Computed values

* monoclinic Sc7Zr3 in C2/m: r2SCAN magnetization M 0.0 μ_B/atom
* Ra2CrTaO6 in Fm-3m: r²SCAN+U magnetization M 0.0 μ_B/atom
* tetragonal KNbMoO6 in P4bm: r²SCAN+rVV10 magnetization M 0.0 μ_B/atom
* tetragonal Mn4Fe in I4/m: r2SCAN magnetization M 1.3 μ_B/atom
* monoclinic Pb2MnNpO6 in P21/c: r²SCAN+U magnetization M 0.6 μ_B/atom
* tetragonal Sc3CoIn2 in P4/mmm: HSE06 magnetization M 0.1 μ_B/atom
* rhombohedral Ta15NbW16O87Te in R3m: r²SCAN+rVV10 magnetization M 0.0 μ_B/atom
* tetragonal FeIr3Ga2 in P4/mmm, +2% isotropic strain within the (110) plane: PBEsol magnetization M 0.7 μ_B/atom
* Fe4Rh5Zn in P4/mmm: PBEsol magnetization M 1.7 μ_B/atom
* NaCe3Br8 in R-3m: r²SCAN+U magnetization M 0.4 μ_B/atom
* orthorhombic Ta2Cr4Si5 in Ibam: PBEsol magnetization M 0.0 μ_B/atom
* MgCr2Pd8 in C2/m: r2SCAN magnetization M 0.0 μ_B/atom
* triclinic MgMn8Si10O30 in P1: r²SCAN+U magnetization M 0.2 μ_B/atom
* β-U3O8: r²SCAN+rVV10 magnetization M 0.0 μ_B/atom
* rhombohedral LiCrSe2 in R3m: r2SCAN magnetization M 0.8 μ_B/atom
* orthorhombic CuCrO2 in Cmcm, ε_[100] = -3%, uniaxial: r2SCAN magnetization M 0.0 μ_B/atom
* NiTa2F12 in P-1: HSE03 magnetization M 0.1 μ_B/atom
* orthorhombic TlPtUSe3 in Cmcm: r²SCAN+rVV10 magnetization M 0.0 μ_B/atom
* tetragonal NiPd3 in P4/mmm: r2SCAN magnetization M 0.5 μ_B/atom
* rhombohedral Li4ZnGa2 in R-3m: r2SCAN magnetization M 0.0 μ_B/atom
* tetragonal NbCu2 in I4/mmm: r2SCAN magnetization M 0.0 μ_B/atom
* Ba2HoSbO6 in Fm-3m, -1.5% biaxial strain in the (001) plane: r2SCAN (remark: not the ground state) magnetization M 0.4 μ_B/atom
* rhombohedral Fe3C in R-3c, 120° magnetically ordered state: LDA magnetization M 0.0 μ_B/atom; vs expt.: Fe3C (cementite, Pnma): saturation moment per atom 1.2 μB (291 K, average per Fe atom at 18 C)
* cubic Ni2PbO4 in Fd-3m: PBEsol+SOC magnetization M 0.4 μ_B/atom